{"formula": "tetradymite-type Bi2Te2Se", "sg": "R-3m, no. 166", "xc": "r2SCAN+rVV10 and r2SCAN", "mean electronic permittivity": 19.92}
{"formula": "Ag2GaBS4", "sg": "I-4, no. 82", "xc": "DFT-r2SCAN", "mean electronic permittivity": 6.70, "mean static permittivity": 9.4, "mean polar phonon [meV]": 37, "mean phonon [meV]": 31}
{"formula": "CuIn3Se5", "sg": "P1, no. 1", "xc": "r2SCAN+rVV10 and r2SCAN", "mean electronic permittivity": 8.56}